DFT results

| crystal | symmetry | theory | result |
|---|---|---|---|
| Sr2MnNbO6 | I4/m | r2SCAN+U | mean spins with what they induce (Mn) 4 μB |
| VMoFe2 | P4/mmm | DFT (r2SCAN) | mean spins with what they induce (V) 1.48 μB; mean spins with what they induce (Fe) 2.39 μB |
| LaNi2Pt | R-3m | DFT (r2SCAN) | mean spins with what they induce (Ni) 0.22 μB |
| HfNbCr | Imma | DFT (r2SCAN) | mean spins with what they induce (Cr) 1.44 μB |
| Lu2Co(SO4)2(TeO3)2 | P-1 | r2SCAN+U | mean spins with what they induce (Co) 3 μB |
| Ra3Tc2O7 | I4/mmm | DFT (r2SCAN) | mean spins with what they induce (Tc) 2.64 μB |
| FeNiAl12 | Amm2 | DFT (r2SCAN) | mean spins with what they induce (Fe) 0.15 μB |
| NaFeF3 | Cmcm | r2SCAN+U | mean spins with what they induce (Fe) 4 μB |
| Na5FeCl8 | Cmmm | r2SCAN+U+rVV10 | mean spins with what they induce (Fe) 5 μB |
| CrP3O9 | Cc | r2SCAN+U | mean spins with what they induce (Cr) 3 μB |
| LiTiCl4 | P2/m | r2SCAN+U+rVV10 | mean spins with what they induce (Ti) 1 μB |
| Ba4CuRe2O12 | C2/m | r2SCAN+U | mean spins with what they induce (Cu) 1 μB |